{"formula": "MgGaAlTeSe3", "sg": "P1", "case": "electrons", "xc": "r2SCAN+SOC", "Seebeck coefficient at 300 K (doping 1e+18 per cm³) [μV/K]": -394, "Seebeck coefficient at 300 K (doping 1e+19 per cm³) [μV/K]": -222, "Seebeck coefficient at 300 K (doping 1e+20 per cm³) [μV/K]": -97, "Seebeck coefficient at 300 K (doping 1e+21 per cm³) [μV/K]": -34}
{"formula": "tetragonal yttrium pyrogermanate", "sg": "#96", "xc": "r²SCAN", "mean Bader charge (Y) [e]": 2.30, "mean Bader charge (Ge) [e]": 2.48, "mean Bader charge (O) [e]": -1.36}
{"formula": "tetragonal V₅Fe₃", "sg": "#123", "xc": "r²SCAN", "net moment [μB/atom]": 0.11}
{"formula": "cubic Ca₁₂MgCu₆", "sg": "#204", "xc": "r²SCAN", "plasma frequency [eV]": 2.58, "rms Fermi velocity [×10⁵ m/s]": 3.45, "resistivity times mean free path [×10⁻¹⁶ Ω m²]": 27.0}